At the DFT (r2SCAN) level, tetragonal Zn<sub>3</sub>Au<sub>4</sub>MgY<sub>2</sub> in P-4m2, tetragonal shows an energy above the ground-state hull of 77 meV per atom, an E<sub>coh</sub> of 3.39 eV/atom, a Fermi-level density of states of 0.45 per eV per atom, a γ<sub>band</sub> of 10.7 mJ/(mol K²), a density ρ of 9.99 g/cc and a SOC-corrected formation energy of -0.606 eV/atom.

According to PBEsol+DMFT, the (1 1 0) surface plane of cubic RhSm in Pm-3m, cubic (4.8 Å film) has a γ<sub>el</sub> of 2.742 mJ/(mol K²).